{"compound": "LaTiSi", "space_group": "P4/nmm", "method": "LAK", "unit cell volume [Å³]": 142.2, "number of formula units Z": 2, "volume per atom [Å³]": 23.71}
{"compound": "tetragonal CaMnAl₆", "space_group": "P4/mmm, no. 123", "method": "MACE-MPA-0 (machine-learned potential)", "remark": "doubtful: it relaxed to a cell whose proportions differ from the given one's by over 8%", "unit-cell volume (8 atoms) [Å³]": 154.8}
{"compound": "monoclinic La₁₈Mn₈SiSb₃₆", "space_group": "C2, no. 5", "method": "r²SCAN", "conventional cell volume (Z = 2) [Å³]": 3745}
{"compound": "orthorhombic HfZr₅Si₃", "space_group": "Amm2, no. 38", "method": "r²SCAN", "unit cell volume [Å³]": 353.8, "number of atoms in the cell": 18}
{"compound": "trigonal CdGe₂Br₆", "space_group": "P3̄m1, no. 164", "method": "rVV10", "unit cell volume [Å³]": 268.6, "number of formula units Z": 1, "volume per atom [Å³]": 29.84}
{"compound": "rhombohedral zinc metasilicate", "space_group": "R3m, no. 160", "method": "GGA-PBEsol", "volume of the unit cell (hexagonal axes) [Å³]": 142.0, "number of atoms in the cell": 15, "volume per atom [Å³]": 9.470}
{"compound": "hexagonal Ca₃TiO₅", "space_group": "P6₃/mmc, no. 194", "method": "r²SCAN", "unit cell volume (18 atoms) [Å³]": 236.9}
{"compound": "orthorhombic Ti₅Co₆Ni", "space_group": "Immm, no. 71", "method": "PET-OMat-S (machine-learned potential)", "unit-cell volume [Å³]": 301.9, "number of formula units Z": 2}
{"compound": "orthorhombic ZnBe₂O₃", "space_group": "Cmc2₁, no. 36", "method": "r²SCAN", "unit cell volume [Å³]": 196.6, "number of formula units Z": 4, "volume per atom [Å³]": 8.190}
{"compound": "rhombohedral In₆BP₂Sb₅", "space_group": "R3m, no. 160", "method": "r²SCAN", "unit cell volume (hexagonal axes, 42 atoms) [Å³]": 1283}
{"compound": "tetragonal copper monoxide", "space_group": "P4₂/mmc, no. 131", "method": "PBEsol+D3", "cell volume [Å³]": 42.58, "number of formula units Z": 2}
{"compound": "cubic NbCo", "space_group": "Pm3̄m, no. 221", "method": "DFT-LDA", "conventional cell volume [Å³]": 27.03, "number of formula units Z": 1}
{"compound": "rhombohedral Li₂CoVO₄", "space_group": "R3̄m, no. 166", "method": "r²SCAN", "conventional cell volume (hexagonal axes) [Å³]": 199.9, "number of formula units Z": 3, "volume per atom [Å³]": 8.330}
{"compound": "tetragonal MgZnSi₂Sb₄", "space_group": "I4̄, no. 82", "method": "HSE", "volume of the unit cell [Å³]": 461.6, "number of formula units Z": 2}
{"compound": "tetragonal barium dihydride", "space_group": "P4₂/mnm, no. 136", "method": "r²SCAN", "cell volume V [Å³]": 151.1, "number of formula units Z": 2}
{"compound": "B2 MgY", "space_group": "Pm3̄m, no. 221", "method": "GGA-PBEsol", "volume of the conventional unit cell (2 atoms) [Å³]": 53.06}
{"compound": "trigonal IrNi₃Pt₆Al₂", "space_group": "P3m1, no. 156", "method": "GGA-PBEsol", "unit-cell volume (Z = 1) [Å³]": 166.1}
{"compound": "elpasolite cesium sodium scandium chloride", "method": "GGA-PBEsol", "unit cell volume (Z = 4) [Å³]": 1127, "volume per atom [Å³]": 28.18}
{"compound": "VCo3", "space_group": "P63/mmc", "method": "PET-OMat (a learned potential that was trained on PBE), at its own relaxed structure and not DFT's", "volume of the conventional unit cell [Å³]": 261.1, "number of formula units Z": 6}
{"compound": "tetragonal Cu₂TlAlS₄", "space_group": "I4̄, no. 82", "method": "HSEsol", "unit cell volume [Å³]": 316.0, "number of atoms in the cell": 16}
{"compound": "tetragonal ScPtBi", "space_group": "P4/nmm, no. 129", "method": "r²SCAN", "cell volume [Å³]": 139.1, "number of atoms in the cell": 6}
{"compound": "orthorhombic GdAsTe", "space_group": "Pnma, no. 62", "method": "r2SCAN+rVV10", "unit cell volume [Å³]": 306.7, "number of formula units Z": 4}
{"compound": "hexagonal TiPdGe", "space_group": "P6̄2m, no. 189", "method": "rev-vdW-DF2", "conventional cell volume [Å³]": 140.0, "number of formula units Z": 3, "volume per atom [Å³]": 15.56}
{"compound": "monoclinic silver(I) tellurate", "space_group": "C2/m, no. 12", "method": "r²SCAN", "volume of the conventional unit cell (14 atoms) [Å³]": 188.9}
{"compound": "δ-titanium(III) nitride", "method": "r²SCAN", "conventional cell volume (8 atoms) [Å³]": 75.83, "volume per atom [Å³]": 9.479}
{"compound": "tetragonal YHfSb", "space_group": "I4/mmm, no. 139", "method": "GAM", "cell volume V (Z = 4) [Å³]": 299.7, "volume per atom [Å³]": 24.98}
{"compound": "tetragonal AgCu", "space_group": "P4/mmm, no. 123", "method": "SevenNet-l3i5 (machine-learned potential)", "cell volume V (10 atoms) [Å³]": 149.5}
{"compound": "hexagonal W₅N₆", "space_group": "P6₃/mcm, no. 193", "method": "r2SCAN+rVV10", "volume of the unit cell [Å³]": 229.9, "number of atoms in the cell": 22}
{"compound": "tetragonal tin(IV) oxide", "space_group": "P4₂/nmc, no. 137", "method": "rigid-ion Morse (force field)", "unit-cell volume (6 atoms) [Å³]": 70.58}
{"compound": "SnHf2SiO8", "space_group": "Pmmn", "method": "SevenNet-l3i5 (machine-learned potential)", "volume of the unit cell [Å³]": 273.9, "number of atoms in the cell": 24}
{"compound": "cubic PdBe₂", "space_group": "Fd3̄m, no. 227", "method": "r²SCAN", "volume of the conventional unit cell [Å³]": 240.0, "number of formula units Z": 8}
{"compound": "monoclinic Co₂(PO₄)Cl", "space_group": "C2/c, no. 15", "method": "r2SCAN+U", "unit cell volume [Å³]": 840.3, "number of formula units Z": 8, "volume per atom [Å³]": 13.13}